Q: What does r2SCAN+rVV10 give for Er$_6$MnBi$_2$ (P$\bar{6}$2m)?
A: The average partial charge on erbium by Bader partitioning is 1.07 e, the average partial charge on manganese by Bader partitioning is -2.47 e and the average partial charge on bismuth by Bader partitioning is -1.97 e.

Q: What does r2SCAN+U give for V$_2$OF$_5$ (P1)?
A: The average partial charge on vanadium by Bader partitioning is 2.24 e, the average partial charge on oxygen by Bader partitioning is -0.90 e and the average partial charge on fluorine by Bader partitioning is -0.72 e.

Task: estimate the DFT (r2SCAN) result for YZn10Ga2 (Fmmm).
Answer: average partial charge on yttrium by Bader partitioning 1.60 e, average partial charge on zinc by Bader partitioning -0.10 e and average partial charge on gallium by Bader partitioning -0.28 e

Q: What does DFT (r2SCAN) give for ErNiGa2 (Cmcm)?
A: The average partial charge on erbium by Bader partitioning is 1.54 e, the average partial charge on nickel by Bader partitioning is -0.85 e and the average partial charge on gallium by Bader partitioning is -0.34 e.